Calculated properties

spin-polarised G0W0 from r²SCAN (with PBE+U's spin-orbit coupling added) gives orthorhombic manganese(IV) oxide (MnO2) in No. 60 (start: r²SCAN) a splitting of the conduction edge between the spins by G0W0 from r2SCAN with spin-orbit coupling of 0.00 eV.